{"formula": "CdMnTe2", "sg": "Pmm2", "xc": "r²SCAN", "remark": "not the ground state", "lowest optical phonon at the zone centre (negative if imaginary) [cm⁻¹]": 26.57}
{"formula": "Na2Cu2ZrS4", "sg": "C2/m", "case": "Mg on Na's site, in the growth that favours it most", "xc": "r2SCAN with HSE06 band edges", "remark": "further charges may be stable", "formation energy with Fermi level in mid gap [eV]": 1.26}
{"formula": "TiV2Ir", "sg": "Ama2", "case": "(110)-oriented surface, 3.9 Å film", "xc": "r²SCAN", "density of states within about 0.2 eV of the Fermi level [states/eV per atom]": 1.172}
{"formula": "CeIrH4", "sg": "C2/c", "xc": "r²SCAN", "mean Bader charge (Ce) [e]": 1.87, "mean Bader charge (Ir) [e]": -0.38, "mean Bader charge (H) [e]": -0.37}
{"formula": "VP2", "sg": "C2/m", "case": "hole transport", "xc": "r2SCAN with spin–orbit coupling", "remark": "The undoped crystal's own electrons and holes change the coefficient by 10 μV/K or more up to 10²¹ per cm³ at 300 K, up to 10²¹ at 600 K and up to 10²¹ at 900 K, and the second set's often at heavier doping and lower temperature too. Those values, of which some even have their sign reversed, hang on the overlap, and on giving electrons and holes the same relaxation time. r2SCAN can close a real gap. HSE06 gives these bands no gap", "Seebeck coefficient at 600 K (doping 1e+18 per cm³) [μV/K]": -10, "Seebeck coefficient at 600 K (doping 1e+19 per cm³) [μV/K]": -9, "Seebeck coefficient at 600 K (doping 1e+20 per cm³) [μV/K]": -1, "Seebeck coefficient at 600 K (doping 1e+21 per cm³) [μV/K]": 50}
{"formula": "Ag4OF2", "sg": "I4/mmm", "xc": "r²SCAN", "remark": "elastically unstable", "density [g/cm³]": 7.12}
{"formula": "TlIrO3", "sg": "R-3", "xc": "r2SCAN+rVV10", "elastic constant (C15) [GPa]": 4.1}
{"formula": "La2FePdO6", "sg": "C2/m", "xc": "r2SCAN+U", "field gradient Vzz (La) [×10²¹ V/m²]": -12.7, "field gradient's asymmetry (La)": 0.82, "quadrupole coupling size (La) [MHz]": 63.0, "highest NQR line (La) [MHz]": 12.5, "field gradient Vzz (Fe) [×10²¹ V/m²]": -3.62, "field gradient's asymmetry (Fe)": 0.43}
{"formula": "BaSr2Cd", "sg": "I4/mmm", "xc": "r2SCAN+SOC", "density of states within about 0.2 eV of the Fermi level [states/eV per atom]": 0.975}
{"formula": "LiY2O3H", "sg": "Immm", "xc": "MACE-MPA-0 (machine-learned potential)", "formation energy [eV/atom]": -2.7}
{"formula": "K3CrO4", "sg": "Fmm2", "xc": "r2SCAN with spin–orbit coupling", "orbital moments (spins along c, Cr) [μB]": -0.003, "orbital moments (spins along a, Cr) [μB]": -0.018}
{"formula": "BaCF", "sg": "C2/m", "case": "(010)-oriented surface, 8.7 Å film", "xc": "HISS", "theoretical band gap [eV]": 4.6}